| compound | symmetry | case | functional | (+2/0) CTL above the VBM [eV] | (+2/0) CTL below the CBM [eV] |
|---|---|---|---|---|---|
| BaMgTe2O7 | Ama2 | S at the O position (S_O), multiplicity 8, Wyckoff letter c, fractional position 0.01, 0.14, 0.69 | hybrid DFT (HSE06) | 1.69 | 2.13 |